Computed values

According to r²SCAN, the manganese palladium indium antimonide Mn2Pd4InSb [R-3m] has an E_hull of 22 meV per atom, a cohesive energy of 3.99 eV per atom, a N(E_F) of 0.37 per eV per atom, an unrenormalized Sommerfeld coefficient γ_0 of 7.04 mJ/(mol K²), a ρ of 9.78 g/cc and a DFT+SOC formation energy of -0.505 eV per atom. According to r²SCAN, Ti2MoCo [Fm-3m] has an E_hull of 66 meV per atom, a cohesive energy of 5.13 eV per atom, a N(E_F) of 0.91 per eV per atom, an unrenormalized Sommerfeld coefficient γ_0 of 8.56 mJ/(mol K²) and a ρ of 7.34 g/cc. At the r²SCAN level, intermetallic YRu2 [Fd-3m] shows an E_hull of 27 meV per atom, a cohesive energy of 5.86 eV per atom, a N(E_F) of 0.86 per eV per atom, an unrenormalized Sommerfeld coefficient γ_0 of 6.09 mJ/(mol K²) and a ρ of 9.12 g/cc. According to r²SCAN, Zr6CoPd [I4/mmm] has an E_hull of 50 meV per atom, a cohesive energy of 5.58 eV per atom, a N(E_F) of 0.83 per eV per atom, an unrenormalized Sommerfeld coefficient γ_0 of 15.60 mJ/(mol K²) and a ρ of 7.26 g/cc. According to r²SCAN+rVV10, the niobium palladium selenide NbPd2Se3 [P2_1/m] has an E_hull of 94 meV per atom, a cohesive energy of 4.54 eV per atom, a N(E_F) of 0.56 per eV per atom, an unrenormalized Sommerfeld coefficient γ_0 of 7.86 mJ/(mol K²) and a ρ of 7.17 g/cc. According to r²SCAN, intermetallic ZrFe4Ga8 [I4/mmm] has an E_hull of 51 meV per atom, a cohesive energy of 3.82 eV per atom, a N(E_F) of 0.43 per eV per atom, an unrenormalized Sommerfeld coefficient γ_0 of 13.1 mJ/(mol K²) and a ρ of 7.78 g/cc. At the r²SCAN level, the palladium zinc antimonide Pd6ZnSb2 [P-62m] shows an E_hull of 25 meV per atom, a cohesive energy of 3.92 eV per atom, a N(E_F) of 0.30 per eV per atom, an unrenormalized Sommerfeld coefficient γ_0 of 6.48 mJ/(mol K²), a ρ of 10.64 g/cc and a DFT+SOC formation energy of -0.450 eV per atom. According to r²SCAN, intermetallic Ti2V2Ru [I4/mmm] has an E_hull of 0.0 meV per atom, a cohesive energy of 5.36 eV per atom, a N(E_F) of 0.65 per eV per atom, an unrenormalized Sommerfeld coefficient γ_0 of 7.65 mJ/(mol K²) and a ρ of 6.70 g/cc. According to r²SCAN, ordered Zr1.5Ti0.5As [Immm] has an E_hull of 20 meV per atom, a cohesive energy of 5.64 eV per atom, a N(E_F) of 0.39 per eV per atom, an unrenormalized Sommerfeld coefficient γ_0 of 2.76 mJ/(mol K²) and a ρ of 6.95 g/cc. According to r²SCAN, intermetallic V2WOs [Fm-3m] has an E_hull of 20 meV per atom, a cohesive energy of 6.66 eV per atom, a N(E_F) of 0.46 per eV per atom, an unrenormalized Sommerfeld coefficient γ_0 of 4.28 mJ/(mol K²), a ρ of 14.19 g/cc and a DFT+SOC formation energy of -0.304 eV per atom. According to r²SCAN, the scandium manganese iron carbide ScMnFeC2 [I-4m2] has an E_hull of 249 meV per atom, a cohesive energy of 5.49 eV per atom, a N(E_F) of 0.33 per eV per atom, an unrenormalized Sommerfeld coefficient γ_0 of 3.90 mJ/(mol K²) and a ρ of 5.86 g/cc. According to r²SCAN, ZrPtH [P4/nmm] has an E_hull of 0.0 meV per atom, a cohesive energy of 5.48 eV per atom, a N(E_F) of 0.30 per eV per atom, an unrenormalized Sommerfeld coefficient γ_0 of 2.13 mJ/(mol K²), a ρ of 11.93 g/cc and a DFT+SOC formation energy of -0.894 eV per atom.